* LiEu2Ga7 (P-4m2): PBE+U V/N 21.2 Å³ per atom
* ThGe2 (Cmmm): r²SCAN shear modulus G 54.5 GPa, modulus of elasticity 137 GPa, Poisson's ratio 0.26, calculated density 8.88 g cm⁻³, B 94.4 GPa, universal elastic anisotropy (A_U) 0.48 [experiment: ThGe2 (ZrSi2 type, Cmcm): density 8.64 g/cm³ (pycnometry)]
* La2OS2 (P21/c): r²SCAN C46 -1.9 GPa
* CrCoIr2 (Cmcm): r²SCAN electric field gradient (EFG) V_zz at chromium nuclei -0.75 ×10²¹ V/m², asymmetry parameter of the electric field gradient at Cr 0.75, magnitude of the Cr quadrupole coupling constant 2.72 MHz, highest pure quadrupole resonance frequency of chromium 1.48 MHz, electric field gradient (EFG) V_zz at cobalt nuclei 1.35 ×10²¹ V/m²